First-principles data

According to Boltzmann transport at a constant relaxation time (r²SCAN's bands fitted to HSE06's, with spin-orbit coupling), CdI2-type SiS₂ (temperature: 600, bands: hse06, doping: 19) has a CRTA Seebeck coefficient α at nh = 10¹⁹ cm⁻³ and T = 600 K of 576 μV/K, a m*_cond (10¹⁹ holes/cm³, 600 K) of 0.70 m0, a complexity factor at 600 K under 10¹⁹ cm⁻³ hole doping of 15.9, a maximum p-type power factor at 600 K (τ = 10 fs) of 137.1 μW/(cm K²), a p-type PF_max (best axis, 600 K, τ = 10 fs) of 160.9 μW/(cm K²) and a thermoelectric power factor (PF) anisotropy ratio, best/worst axis, with hole doping optimised for the best axis (T = 600 K) of 1.8.